| compound | space group | functional | result |
|---|---|---|---|
| AlGaZn$_6$Ba$_2$ | C2/m, #12 | DFT (r2SCAN) | Fermi-level DOS projected onto Ba 5d orbitals (per eV per Ba atom) 0.82; Fermi-level DOS projected onto Zn 3d orbitals (per eV per Zn atom) 0.009; Fermi-level DOS projected onto Ga 4s orbitals (per eV per Ga atom) 0.042; Fermi-level DOS projected onto Ga 4p orbitals (per eV per Ga atom) 0.48; Fermi-level DOS projected onto Al 3p orbitals (per eV per Al atom) 0.49 |
| m-Ni$_4$B$_3$ | - | DFT (r2SCAN) | Fermi-level DOS projected onto Ni 3d orbitals (per eV per Ni atom) 0.49; Fermi-level DOS projected onto B 2p orbitals (per eV per B atom) 0.19 |
| MgHfZr2 | R3m | DFT (r2SCAN) | Fermi-level DOS projected onto Hf 5d orbitals (per eV per Hf atom) 0.86; Fermi-level DOS projected onto Zr 4d orbitals (per eV per Zr atom) 1.37 |
| Ir$_3$Te$_4$Se$_2$ | C2/m, #12 | DFT (r2SCAN) | Fermi-level DOS projected onto Ir 5d orbitals (per eV per Ir atom) 0.40; Fermi-level DOS projected onto Te 5s orbitals (per eV per Te atom) 0.026; Fermi-level DOS projected onto Te 5p orbitals (per eV per Te atom) 0.21; Fermi-level DOS projected onto Se 4p orbitals (per eV per Se atom) 0.55 |
| YMgSi | Pnma | DFT (r2SCAN) | Fermi-level DOS projected onto Y 4d orbitals (per eV per Y atom) 1.06; Fermi-level DOS projected onto Si 3p orbitals (per eV per Si atom) 0.13 |
| Ga$_2$Ni$_2$Sr | Fddd, #70 | DFT (r2SCAN) | Fermi-level DOS projected onto Sr 4d orbitals (per eV per Sr atom) 0.35; Fermi-level DOS projected onto Ni 3d orbitals (per eV per Ni atom) 0.52; Fermi-level DOS projected onto Ga 4s orbitals (per eV per Ga atom) 0.047; Fermi-level DOS projected onto Ga 4p orbitals (per eV per Ga atom) 0.47 |
| Ga$_3$Pr$_5$ | P4/ncc, #130 | DFT (r2SCAN) | Fermi-level DOS projected onto Pr 5d orbitals (per eV per Pr atom) 0.88; Fermi-level DOS projected onto Ga 4s orbitals (per eV per Ga atom) 0.021; Fermi-level DOS projected onto Ga 4p orbitals (per eV per Ga atom) 0.39 |
| Zn$_6$Ag$_2$Mg | Immm, #71 | DFT (r2SCAN) | Fermi-level DOS projected onto Ag 4d orbitals (per eV per Ag atom) 0.039; Fermi-level DOS projected onto Zn 3d orbitals (per eV per Zn atom) 0.005 |
| SnPt$_2$Y | Cmcm, #63 | DFT (r2SCAN) | Fermi-level DOS projected onto Y 4d orbitals (per eV per Y atom) 0.29; Fermi-level DOS projected onto Pt 5d orbitals (per eV per Pt atom) 0.19; Fermi-level DOS projected onto Sn 5s orbitals (per eV per Sn atom) 0.043; Fermi-level DOS projected onto Sn 5p orbitals (per eV per Sn atom) 0.34 |
| Cu$_2$Pd$_4$Zr$_3$ | C2/m, #12 | DFT (r2SCAN) | Fermi-level DOS projected onto Zr 4d orbitals (per eV per Zr atom) 0.70; Fermi-level DOS projected onto Pd 4d orbitals (per eV per Pd atom) 0.094; Fermi-level DOS projected onto Cu 3d orbitals (per eV per Cu atom) 0.069 |
| GaZnCuRh | Pmmm, #47 | DFT (r2SCAN) | Fermi-level DOS projected onto Rh 4d orbitals (per eV per Rh atom) 0.83; Fermi-level DOS projected onto Cu 3d orbitals (per eV per Cu atom) 0.18; Fermi-level DOS projected onto Zn 3d orbitals (per eV per Zn atom) 0.020; Fermi-level DOS projected onto Ga 4s orbitals (per eV per Ga atom) 0.063; Fermi-level DOS projected onto Ga 4p orbitals (per eV per Ga atom) 0.55 |
| GaCu$_4$Ba$_2$Ge$_3$ | P$\bar{4}$m2, #115 | DFT (r2SCAN) | Fermi-level DOS projected onto Ba 5d orbitals (per eV per Ba atom) 0.54; Fermi-level DOS projected onto Cu 3d orbitals (per eV per Cu atom) 0.16; Fermi-level DOS projected onto Ga 4s orbitals (per eV per Ga atom) 0.084; Fermi-level DOS projected onto Ga 4p orbitals (per eV per Ga atom) 0.59; Fermi-level DOS projected onto Ge 4s orbitals (per eV per Ge atom) 0.041; Fermi-level DOS projected onto Ge 4p orbitals (per eV per Ge atom) 0.63 |
| FeTa$_2$Si$_2$ | C2/m, #12 | DFT (r2SCAN) | Fermi-level DOS projected onto Ta 5d orbitals (per eV per Ta atom) 0.54; Fermi-level DOS projected onto Fe 3d orbitals (per eV per Fe atom) 0.80; Fermi-level DOS projected onto Si 3p orbitals (per eV per Si atom) 0.068 |
| Ag4SbTe | P4/mmm | DFT (r2SCAN) | Fermi-level DOS projected onto Ag 4d orbitals (per eV per Ag atom) 0.052; Fermi-level DOS projected onto Sb 5s orbitals (per eV per Sb atom) 0.033; Fermi-level DOS projected onto Sb 5p orbitals (per eV per Sb atom) 0.62; Fermi-level DOS projected onto Te 5s orbitals (per eV per Te atom) 0.007; Fermi-level DOS projected onto Te 5p orbitals (per eV per Te atom) 0.18 |
| AuCoCaP | P4/nmm, #129 | DFT (r2SCAN) | Fermi-level DOS projected onto Ca 3d orbitals (per eV per Ca atom) 0.36; Fermi-level DOS projected onto Co 3d orbitals (per eV per Co atom) 0.76; Fermi-level DOS projected onto Au 5d orbitals (per eV per Au atom) 0.051; Fermi-level DOS projected onto P 3p orbitals (per eV per P atom) 0.36 |
| trinickel silicide | P6$_3$/mmc, #194 | DFT (r2SCAN) | Fermi-level DOS projected onto Ni 3d orbitals (per eV per Ni atom) 0.52; Fermi-level DOS projected onto Si 3p orbitals (per eV per Si atom) 0.21 |